Computed values

Crystal  Symmetry  Functional  ρλ along the worst axis [×10⁻¹⁶ Ω m²]
P1 Ru1 Ti1  Pnma, no. 62  DFT-r2SCAN  20.7
Fe1 Sc2  C2/m, no. 12  DFT-r2SCAN  42.5
Pd8SbP2  C2/m  DFT-r2SCAN  19.6
Ag4 Sb3 Te8  C2/m, no. 12  r2SCAN+rVV10  29.6